DFT results

a F4̄3m BAs(111)B/P6₃/mmc InGaO₃(101̄0) stack, coincidence cell 2 was studied in r²SCAN+rVV10 with HSE06 band edges, where its valence offset (film less substrate) equals 3.47 eV and its conduction offset (film less substrate) equals 1.93 eV. Within DFT (r2SCAN), Pt₃CrO₈ (space group P6₃mc) is found to have an electrons per atom (filled shells, Pt 5d) of 7.6, a band centre from the Fermi level (filled shells, Pt 5d) of -4.28 eV, an electrons per atom (filled shells, Cr 3d) of 4.0, a band centre from the Fermi level (filled shells, Cr 3d) of -2.88 eV, an electrons per atom (filled shells, O 2p) of 4.8 and a band centre from the Fermi level (filled shells, O 2p) of -4.41 eV. Within DFT (r2SCAN), KNaGeO₃ (space group Pna2₁) (remark: signs depend on the cell's orientation) is found to have an electrons' part of the Pockels coefficient (r23) of -0.26 pm/V, an electrons' part of the Pockels coefficient (r33) of -0.01 pm/V, an electrons' part of the Pockels coefficient (r13) of -0.02 pm/V, an electrons' part of the Pockels coefficient (r42) of -0.26 pm/V and an electrons' part of the Pockels coefficient (r51) of -0.02 pm/V. La₄Co₃Ru (space group R3̄m) (double counting: fixed, bands: r2scan, kelvin: 600) was studied in r²SCAN+DMFT at 600 K with a fixed double counting, where its magnetic ions' share of the states at the poorer edge of the gap by DMFT, taken as 0 if there is no gap or a wide band sets it equals 0.00 %.